Simulation summary

ordered Zr0.2Ti0.8Fe (P4/mmm)
functional: r2SCAN meta-GGA
spectral reflectance R(λ) at 450 nm: 48 %
spectral reflectance R(λ) at 550 nm: 49 %
spectral reflectance R(λ) at 633 nm: 50 %
spectral reflectance R(λ) at 650 nm: 50 %

Y4N2S2Se (C2/m), neutral selenium on the sulfur site (SeS), 27-atom supercell
functional: HSE06 hybrid DFT
computed largest Eg near the Fermi energy: 2.282 eV
computed energy gap between occupied and unoccupied states: 2.282 eV

Co2Mg3 (P-3m1)
functional: r2SCAN meta-GGA
magnetization M: 0.59 μB per atom

Ca3Zn3BiSb2H3 (R3)
functional: DSH
computed band gap: 1.53 eV

Ge3SeTe2 (Pmmn), (100)-plane biaxial strain: +2%
functional: MACE-MPA-0 (machine-learned potential)
elastic strain energy: 4.411 meV atom⁻¹
average in-plane stress (tensile positive): 0.746 GPa

PtP2S6 (C2), sulfur-site arsenic (AsS), 4c site at fractional coordinates (0.24, 0.16, 0.24), growth optimized for forming this defect
functional: r2SCAN+rVV10 with HSE06 band edges
formation energy (charge +1, Fermi level at VBM): 0.99 eV
formation energy (charge 0, Fermi level at VBM): 1.49 eV
formation energy (charge -2, Fermi level at VBM): 4.81 eV

ZnAl2GeN4 (Pmn2_1)
functional: r2SCAN meta-GGA
formation energy per atom: -0.98 eV atom⁻¹

InSn2Bi (Pmmn)
functional: r2SCAN+rVV10
ε1 at 633 nm: -38
dielectric loss factor ε″ at 633 nm wavelength: 32

SbS2 (C2/m)
functional: r2SCAN+rVV10
K0: 32 GPa

MnGeBr4 (C2/m)
functional: r2SCAN+U+rVV10
effective electron mass in the b direction: 0.34 m0
electron effective mass along [001]: 0.44 m0
conduction-band effective mass along the bc-plane normal: 5.8 m0

CoIr3 (Cmmm)
functional: HSE06 hybrid DFT
computed band gap: 0.00 eV

Ag2AuIn (11-20) (P3m1), 7.5 Å thick film
functional: DFT (PBEsol)
remark: doubtful
N(E) within ~0.2 eV of EF: 0.266 states/eV per atom